{"compound": "PdPtRuTa", "space_group": "Pmmm", "method": "r2SCAN", "DOS at EF with SOC [per eV per atom]": 0.68}
{"compound": "AgHgO₄P", "space_group": "Pc", "method": "HSE06", "calculated min. direct gap [eV]": 2.872}